Calculated properties

## AlPd2 (I4/mmm)
PET-OMAD-S (machine-learned potential) results
V/N: 14.1 Å^3/atom

## Co10CuPd (Cm)
PBEsol results
V/N: 10.8 Å^3/atom